DFT results

With PBE+U, we obtain for MgCrBO4 (Ccc2) a total magnetic moment of 0.00 μB per formula unit. With GGA-PBE, we obtain for Eu2GaAl3 (R-3m) (remark: other calculations of this phase find no net moment) a total magnetic moment of 13.92 μB per formula unit. Calculations on CsIrS2 (R3m) with r²SCAN yield a total magnetic moment of 0.00 μB per formula unit. Calculations on GdCuSi (P63/mmc) with PBEsol+SOC yield a total magnetic moment of 7.02 μB per formula unit. With GGA-PBE, we obtain for L12 Fe3Pt (Pm-3m) a total magnetic moment of 8.43 μB per formula unit. With r²SCAN, we obtain for Fe2Co2MnO8 (C2221) (remark: another spin order may be lower) a total magnetic moment of 5.00 μB per formula unit. With r²SCAN, we obtain for LaY2Ni6 (P6/mmm) a total magnetic moment of 0.00 μB per formula unit. With LAK, we obtain for SrFe2TiO6 (R32) (remark: not the ground state) a total magnetic moment of 10.00 μB per formula unit.